First-principles data

Within r2SCAN+rVV10, C2H6CsF2Ga (No. 15) is found to have a mean net atomic charge of Cs from Bader analysis of 0.92 e, a mean net atomic charge of Ga from Bader analysis of 1.61 e, a mean net atomic charge of C from Bader analysis of -0.46 e, a mean net atomic charge of H from Bader analysis of 0.00 e and a mean net atomic charge of F from Bader analysis of -0.82 e.
Within r2SCAN+rVV10, K2CaPbBr6 (P21/c) is found to have a mean net atomic charge of K from Bader analysis of 0.85 e, a mean net atomic charge of Ca from Bader analysis of 1.56 e, a mean net atomic charge of Pb from Bader analysis of 1.21 e and a mean net atomic charge of Br from Bader analysis of -0.75 e.
Within r2SCAN meta-GGA, NH4Ho(SO4)2·H2O (No. 14) is found to have a mean net atomic charge of N from Bader analysis of -1.15 e, a mean net atomic charge of H from Bader analysis of 0.55 e, a mean net atomic charge of Ho from Bader analysis of 2.35 e, a mean net atomic charge of S from Bader analysis of 4.10 e and a mean net atomic charge of O from Bader analysis of -1.41 e.
Within r2SCAN meta-GGA, Si6TiW2 (No. 21) is found to have a mean net atomic charge of Ti from Bader analysis of 1.24 e, a mean net atomic charge of W from Bader analysis of 0.17 e and a mean net atomic charge of Si from Bader analysis of -0.27 e.
Ge9La2 (No. 59) was studied in r2SCAN meta-GGA, where its mean net atomic charge of La from Bader analysis equals 1.47 e and its mean net atomic charge of Ge from Bader analysis equals -0.33 e.
Within r2SCAN+rVV10, AcBr6KTl2 (No. 14) is found to have a mean net atomic charge of K from Bader analysis of 0.84 e, a mean net atomic charge of Tl from Bader analysis of 0.70 e, a mean net atomic charge of Ac from Bader analysis of 2.16 e and a mean net atomic charge of Br from Bader analysis of -0.73 e.
Ba2CuF14Mo2 (No. 15) was studied in r2SCAN+U, where its mean net atomic charge of Ba from Bader analysis equals 1.78 e, its mean net atomic charge of Cu from Bader analysis equals 1.39 e, its mean net atomic charge of Mo from Bader analysis equals 2.61 e and its mean net atomic charge of F from Bader analysis equals -0.73 e.
Within r2SCAN meta-GGA, ScNi3Ge2 (P6/mmm) is found to have a mean net atomic charge of Sc from Bader analysis of 1.64 e, a mean net atomic charge of Ni from Bader analysis of -0.39 e and a mean net atomic charge of Ge from Bader analysis of -0.24 e.
Within r2SCAN meta-GGA, AgAl2Ca (No. 166) is found to have a mean net atomic charge of Ca from Bader analysis of 1.33 e, a mean net atomic charge of Ag from Bader analysis of -1.43 e and a mean net atomic charge of Al from Bader analysis of 0.05 e.
Bi2FeO6Zn (No. 146) was studied in r2SCAN+U, where its mean net atomic charge of Bi from Bader analysis equals 2.05 e, its mean net atomic charge of Zn from Bader analysis equals 1.37 e, its mean net atomic charge of Fe from Bader analysis equals 1.89 e and its mean net atomic charge of O from Bader analysis equals -1.23 e.
Within r2SCAN meta-GGA, NiP2Y2 (No. 194) is found to have a mean net atomic charge of Y from Bader analysis of 1.80 e, a mean net atomic charge of Ni from Bader analysis of -0.39 e and a mean net atomic charge of P from Bader analysis of -1.61 e.
Ra2CaUO6 (C2/m) was studied in r2SCAN meta-GGA, where its mean net atomic charge of Ra from Bader analysis equals 1.63 e, its mean net atomic charge of Ca from Bader analysis equals 1.58 e, its mean net atomic charge of U from Bader analysis equals 2.91 e and its mean net atomic charge of O from Bader analysis equals -1.29 e.
Pd5Ti2 (No. 15) was studied in r2SCAN meta-GGA, where its mean net atomic charge of Ti from Bader analysis equals 1.53 e and its mean net atomic charge of Pd from Bader analysis equals -0.61 e.
YCoSn3 (I4mm) was studied in r2SCAN meta-GGA, where its mean net atomic charge of Y from Bader analysis equals 1.65 e, its mean net atomic charge of Co from Bader analysis equals -0.66 e and its mean net atomic charge of Sn from Bader analysis equals -0.33 e.
Within r2SCAN meta-GGA, Li2PtSb (No. 216) is found to have a mean net atomic charge of Li from Bader analysis of 0.86 e, a mean net atomic charge of Pt from Bader analysis of -1.48 e and a mean net atomic charge of Sb from Bader analysis of -0.25 e.
Within r2SCAN meta-GGA, Fe3GeV2 (No. 194) is found to have a mean net atomic charge of V from Bader analysis of 0.90 e, a mean net atomic charge of Fe from Bader analysis of -0.32 e and a mean net atomic charge of Ge from Bader analysis of -0.82 e.